{"formula": "amorphous Al0.4Hf0.31Nb0.29O1.945", "xc": "r2SCAN+rVV10", "remark": "a learned potential made the glass", "high-frequency dielectric constant": 3.92, "static dielectric constant": 15.8}
{"formula": "Sc2Pt4AlSi3", "sg": "P-4m2", "xc": "MS1", "mean density of states in a window of roughly ±0.4 eV centred on E_F [states/eV per atom]": 0.493}
{"formula": "ZrV2Ga4", "sg": "I4/mmm", "xc": "DFT-r2SCAN", "magnetization M [μB per atom]": 0.00}
{"formula": "AlVO4", "sg": "C2/m", "case": "Al on V's site", "xc": "DD-RSH-CAM", "remark": "further charges may be stable", "charge-state transition level (+/-) referenced to the VBM [eV]": 2.41, "charge-state transition level (+/-) under the CBM [eV]": 2.66, "charge-state transition level (-/2-) referenced to the VBM [eV]": 3.51, "charge-state transition level (-/2-) under the CBM [eV]": 1.56}
{"formula": "Fe2ScCl8", "sg": "Cm", "xc": "r2SCAN+U+rVV10", "effective density of states in the valence band at 300 K [cm^-3]": 7.7e+20, "E(VB) − E(VB−1) in the spin channel of the valence-band maximum [eV]": 0.80, "separation of the valence-band edges of the two spin channels [eV]": 0.49}
{"formula": "TlAg3Br2Cl6", "sg": "C2/m", "xc": "r2SCAN+rVV10", "Br spin moment magnitude (with SOC) [μ_B]": 0.17}
{"formula": "MgAl", "sg": "I41/a", "xc": "DFT-r2SCAN", "ρ × λ (worst axis) [×10⁻¹⁶ Ω m²]": 19.1}
{"formula": "ZrGe", "sg": "Fm-3m", "xc": "MS2", "mean atomic volume [Å^3/atom]": 20.0}
{"formula": "Zr6RuO", "sg": "P-1", "xc": "DFT-r2SCAN", "average partial charge on zirconium by Bader partitioning [e]": 0.68, "average partial charge on ruthenium by Bader partitioning [e]": -2.56, "average partial charge on oxygen by Bader partitioning [e]": -1.49}
{"formula": "C10H12N6O2", "sg": "P2_1/c", "xc": "r2SCAN+rVV10", "convex hull distance ΔE_hull [meV atom⁻¹]": 233, "E_coh [eV per atom]": 4.79, "calculated density [g cm⁻³]": 1.55}
{"formula": "In6PAs2Sb3", "sg": "P3m1", "case": "sulfur atom occupying a phosphorus lattice site (SP), 1 of 4 replaced", "xc": "r2SCAN+rVV10", "substitutional energy [eV]": -0.35}
{"formula": "PtS2/MoSTe heterobilayer", "xc": "r2SCAN+rVV10", "interlayer binding energy per unit area [meV/Å^2]": 16.54, "interlayer distance [Å]": 3.625, "interface dipole energy [eV]": 0.218}